| formula | symmetry | method | N(EF) with SOC [per eV per atom] |
|---|---|---|---|
| Sn4Pt | Ccce | DFT-r2SCAN | 0.27 |